Simulation summary

MgBeSn2As4 (I-4, tetragonal), vanadium substituting for Sn, 2d site at (0, 0.5, 0.75), at the chemical potential limit giving the lowest defect formation energy; r2SCAN+rVV10 with HSE06 band edges; defect formation enthalpy with the Fermi energy at midgap: 1.51 eV
Mg2STe (P3m1); GW (G0W0@r2SCAN); computed min. direct gap: 3.163 eV
C9H11N3S2 (P-1, triclinic); r2SCAN+rVV10; volume: 10.0 Å3/atom
Nb2AlSb3 (P-4m2); r2SCAN meta-GGA; interband ε2 at 3 eV: 22; interband ε2 at 5 eV: 19